With r2SCAN+rVV10, we obtain for C$_9$H$_3$Cl$_2$NO$_2$S (C2/c, monoclinic) a size of the S NMR quadrupolar coupling C$_Q$ of 29.1 MHz and a max. NQR freq. (S) of 15.7 MHz.
With r2SCAN+U, we obtain for ZnMn$_2$O$_4$ (Fddd, orthorhombic) a size of the Mn NMR quadrupolar coupling C$_Q$ of 13.7 MHz, a max. NQR freq. (Mn) of 4.02 MHz, an electric field gradient (EFG) V$_{zz}$ at oxygen nuclei of -3.62 ×10²¹ V/m², a η$_Q$(O) of 0.57, a size of the O NMR quadrupolar coupling C$_Q$ of 2.24 MHz and a max. NQR freq. (O) of 0.637 MHz.